DFT results

According to r²SCAN, Sr$_2$Pd$_4$AgGe$_3$ (P-4m2, #115) has an absorption of a small sphere in water (400 to 700 nm) of 32 μm²/μm³ and an absorption of a small sphere in water (700 to 1350 nm) of 5.8 μm²/μm³.
At the r²SCAN level, MgCu$_4$Au (F-43m, #216) shows an absorption of a small sphere in water (400 to 700 nm) of 21 μm²/μm³ and an absorption of a small sphere in water (700 to 1350 nm) of 2.5 μm²/μm³.
At the r²SCAN level, Ti$_5$PdPt$_2$ (P-4m2, #115) shows an absorption of a small sphere in water (400 to 700 nm) of 14 μm²/μm³ and an absorption of a small sphere in water (700 to 1350 nm) of 3.9 μm²/μm³.
According to r²SCAN, ZrTaPd4 (Cmmm) has an absorption of a small sphere in water (400 to 700 nm) of 7.8 μm²/μm³ and an absorption of a small sphere in water (700 to 1350 nm) of 7.4 μm²/μm³.
At the r²SCAN level, Sr3Pt4Ga4 (I-43m) shows an absorption of a small sphere in water (400 to 700 nm) of 26 μm²/μm³ and an absorption of a small sphere in water (700 to 1350 nm) of 5.7 μm²/μm³.
According to r²SCAN, Hf2ZrIn (I4/mmm) has an absorption of a small sphere in water (400 to 700 nm) of 15 μm²/μm³ and an absorption of a small sphere in water (700 to 1350 nm) of 5.3 μm²/μm³.
At the r²SCAN level, Hf$_2$Nb$_2$Ru (I4/mmm, #139) shows an absorption of a small sphere in water (400 to 700 nm) of 12 μm²/μm³ and an absorption of a small sphere in water (700 to 1350 nm) of 4.9 μm²/μm³.
At the r²SCAN level, Ba$_2$Pd$_6$AlB (R-3m, #166) shows an absorption of a small sphere in water (400 to 700 nm) of 18 μm²/μm³ and an absorption of a small sphere in water (700 to 1350 nm) of 6.9 μm²/μm³.
At the r²SCAN level, MgIrPd2B (P4/mmm) shows an absorption of a small sphere in water (400 to 700 nm) of 17 μm²/μm³ and an absorption of a small sphere in water (700 to 1350 nm) of 3.3 μm²/μm³.
According to r²SCAN, ThCuSi (P-6m2, #187) has an absorption of a small sphere in water (400 to 700 nm) of 14 μm²/μm³ and an absorption of a small sphere in water (700 to 1350 nm) of 4.3 μm²/μm³.
At the r²SCAN level, La6RhAg5 (Cmmm) shows an absorption of a small sphere in water (400 to 700 nm) of 22 μm²/μm³ and an absorption of a small sphere in water (700 to 1350 nm) of 8.7 μm²/μm³.
According to r²SCAN, Ba$_3$Pd$_3$In (Cmcm, #63) has an absorption of a small sphere in water (400 to 700 nm) of 25 μm²/μm³ and an absorption of a small sphere in water (700 to 1350 nm) of 8.0 μm²/μm³.
According to r2SCAN+rVV10, Ba$_2$Ga$_3$Bi$_2$ (C2/m, #12) has an absorption of a small sphere in water (400 to 700 nm) of 13 μm²/μm³ and an absorption of a small sphere in water (700 to 1350 nm) of 4.7 μm²/μm³.
According to r²SCAN, ScRh$_2$Sb (I4/mmm, #139) has an absorption of a small sphere in water (400 to 700 nm) of 12 μm²/μm³ and an absorption of a small sphere in water (700 to 1350 nm) of 2.9 μm²/μm³.
According to r²SCAN, Ca$_2$Pd$_3$Ga$_4$ (Cmce, #64) has an absorption of a small sphere in water (400 to 700 nm) of 26 μm²/μm³ and an absorption of a small sphere in water (700 to 1350 nm) of 3.8 μm²/μm³.
At the r2SCAN+rVV10 level, CaLa$_2$Bi$_3$ (Immm, #71) shows an absorption of a small sphere in water (400 to 700 nm) of 14 μm²/μm³ and an absorption of a small sphere in water (700 to 1350 nm) of 10 μm²/μm³.
According to r²SCAN, In7Sn3 (C2/m) has an absorption of a small sphere in water (400 to 700 nm) of 7.1 μm²/μm³ and an absorption of a small sphere in water (700 to 1350 nm) of 1.6 μm²/μm³.
According to r²SCAN, YNi$_2$Ga$_3$ (P6/mmm, #191) has an absorption of a small sphere in water (400 to 700 nm) of 16 μm²/μm³ and an absorption of a small sphere in water (700 to 1350 nm) of 8.8 μm²/μm³.
At the r²SCAN level, Ca3Ni2Ga4 (C2/m) shows an absorption of a small sphere in water (400 to 700 nm) of 23 μm²/μm³ and an absorption of a small sphere in water (700 to 1350 nm) of 5.1 μm²/μm³.
According to r²SCAN, MgPtZn2 (I4/mmm) has an absorption of a small sphere in water (400 to 700 nm) of 14 μm²/μm³ and an absorption of a small sphere in water (700 to 1350 nm) of 6.6 μm²/μm³.
At the r²SCAN level, Sr$_2$PdCuAs$_4$ (Amm2, #38) shows an absorption of a small sphere in water (400 to 700 nm) of 24 μm²/μm³ and an absorption of a small sphere in water (700 to 1350 nm) of 6.9 μm²/μm³.
According to r²SCAN, YPdPtAl (P-6m2, #187) has an absorption of a small sphere in water (400 to 700 nm) of 26 μm²/μm³ and an absorption of a small sphere in water (700 to 1350 nm) of 4.7 μm²/μm³.
At the r²SCAN level, SrCu$_2$AlSi (Imm2, #44) shows an absorption of a small sphere in water (400 to 700 nm) of 17 μm²/μm³ and an absorption of a small sphere in water (700 to 1350 nm) of 7.1 μm²/μm³.
According to r²SCAN, W2RhIr (Pmm2) has an absorption of a small sphere in water (400 to 700 nm) of 8.0 μm²/μm³ and an absorption of a small sphere in water (700 to 1350 nm) of 5.1 μm²/μm³.